Simulation summary

Crystal; Symmetry; Case; Method; Result
Nb2Mo; I4/mmm; (116) surface; r2SCAN meta-GGA; surface energy γ 2.83 J/m2
monoclinic La3BiO3 (lanthanum bismuth oxide); C2/m, no. 12; -; r2SCAN meta-GGA; "conduction-band effective mass at 2° from the normal to the (001) plane 0.79 m_0; electron mass 2° off the a-axis 1.5 m_0; electron effective mass me* along the b direction 3.0 m_0"